First-principles data

| compound | symmetry | system | theory | remark | result |
|---|---|---|---|---|---|
| CuSbAs2 | I-42d | - | SevenNet-0 (machine-learned potential) | - | volume 25 Å³ per atom |
| Ni3Pb2Se2 shandite | - | - | r2SCAN | metallic, and in good metals electrons carry most of the heat | bulk over shear modulus 2.68; longitudinal sound speed 3.24 km/s; transverse sound speed 1.62 km/s; mean sound speed 1.82 km/s; Debye temperature 203 K; minimum lattice thermal conductivity 0.51 W/(m K) |
| triclinic C12H10CuN12 | P-1, triclinic | under biaxial strain of +1.5% in the (001) plane | r²SCAN+D3(BJ) | - | lattice constant a 6.347 Å; lattice constant b 7.200 Å; lattice constant c 9.100 Å; density 1.729 g/cm³; mean distance to the nearest neighbour 1.169 Å; shortest distance from H to its first shell of neighbours 1.009 Å |
| rhombohedral Y8As3PSe3 | R-3m, rhombohedral | - | r²SCAN+rVV10 | - | wavelength (dip in reflectance) 600 nm; reflectance (dip in reflectance) 17 % |
| tetragonal In2MoO6 | P42/mnm, tetragonal | - | r2SCAN | - | electronic permittivity 5.76; ionic permittivity 33.4; refractive index 2.40; birefringence 0.126; reflectance below the gap 0.170; electronic polarisability 16.2 Å³ per formula unit |
| orthorhombic ordered Ga0.2Al0.8Sb | Imm2, orthorhombic | Si_Al, 4d (0, 0.4, 0.0), growth limit minimizing the defect's ΔH_f | r²SCAN+rVV10 with HSE06 band edges | further charges may be stable | formation energy with Fermi level at valence band top (charge +1) 0.08 eV; formation energy with Fermi level at valence band top (charge 0) 1.47 eV; formation energy with Fermi level at valence band top (charge -1) 2.85 eV |
| rhombohedral LaMnPt2 | R-3m, rhombohedral | - | r2SCAN | - | electrons per atom (filled shells, La 5d) 2.1; band centre from the Fermi level (filled shells, La 5d) -2.76 eV; electrons per atom (filled shells, La 4f) 0.2; band centre from the Fermi level (filled shells, La 4f) -2.26 eV; electrons per atom (filled shells, Mn 3d) 5.4; band centre from the Fermi level (filled shells, Mn 3d) -3.29 eV |
| cubic Ti13N16 | I-43m, cubic | face: (1 0 0) | r2SCAN | - | mean surface energy of the equilibrium shape 1.32 J/m²; flatness of the equilibrium shape 1; elongation of the equilibrium shape 1; formation energy of a 5 nm particle -1.630 eV per atom |
| trigonal CsFe(SO4)2 | P-3, trigonal | - | r²SCAN+U | - | mean spins with what they induce (Fe) 5 μB |
| BeMg4Se5 | I-4 | on the lattice of BeCd4Se5 | PBEsol | - | static dielectric constant 8 |
| In2Te5(I) | - | - | r²SCAN+rVV10 shifted to the HSE06 gap | - | refractive index at 589 nm (along b) 3.78; refractive index at 589 nm (at 6° from c) 5.13; refractive index at 589 nm (nearly perpendicular to the bc plane) 5.86 |
| orthorhombic MoIr2 | Cmcm, orthorhombic | (001)-oriented surface | r2SCAN | - | work function 5.1 eV |
| rhombohedral ordered AlAs0.25Sb0.75 | R3m, rhombohedral | - | SevenNet-l3i5 (machine-learned potential) | without LO-TO splitting | highest zone-center phonon 321 cm⁻¹ |
| tetragonal CoPtCu | P4/nmm, tetragonal | - | r2SCAN | - | states at the Fermi level 0.54 per eV per atom |
| tetragonal SrCuTeF | P4/nmm, tetragonal | (102)-oriented surface, CuF termination above Te | r2SCAN | - | outer atoms move out from slab middle (Cu) -0.72 Å; outer atoms move out from slab middle (F) -0.11 Å |
| orthorhombic SrSF | Cmce, orthorhombic | electrons in the conduction band | HSE06 with spin–orbit coupling | - | Seebeck coefficient at 900 K (doping 1e+18 per cm³) -801 μV/K; Seebeck coefficient at 900 K (doping 1e+19 per cm³) -603 μV/K; Seebeck coefficient at 900 K (doping 1e+20 per cm³) -404 μV/K; Seebeck coefficient at 900 K (doping 1e+21 per cm³) -200 μV/K |
| hexagonal Ba2CuAu | P63/mmc, hexagonal | +1.5% strain along [1-100], no Poisson relaxation | PBEsol | - | lowest optical phonon at the zone centre (negative if imaginary) 11.68 cm⁻¹ |
| monoclinic Y6As3P2Se | C2/m, monoclinic | - | r2SCAN | - | formation energy -1.9 eV per atom |
| Mo3Ga on AlAs(001) | - | - | r²SCAN with HSE06 band edges | this method failed its lab check | electron barrier 0.80 eV; hole barrier 1.20 eV |
| RbNdO2(0001) deposited on ZnO(0001)A, fit 2 | - | - | r²SCAN+rVV10 with HSE06 band edges | 4f levels left out | valence offset (film less substrate) 1.71 eV; conduction offset (film less substrate) 3.98 eV |
| tetragonal MnPd3Sb | P4/mmm, tetragonal | - | r2SCAN | - | volume 17 Å³ per atom |
| trigonal BaMgO2 | P3121, trigonal | - | r2SCAN | - | shear modulus 42.7 GPa; Young's modulus 110 GPa; Poisson ratio 0.29; density 4.74 g/cm³; hydrostatic bulk modulus 86.4 GPa; universal anisotropy index 0.04 |
| monoclinic Pd2Pt2Al | C2/m, monoclinic | constrained to the Ni2Pt2Al lattice | PBEsol | - | lowest optical phonon at the zone centre (negative if imaginary) 129.7 cm⁻¹ |
| tetragonal ZnGa2SiN4 | I-42m, tetragonal | - | r2SCAN | - | formation energy -0.8 eV per atom |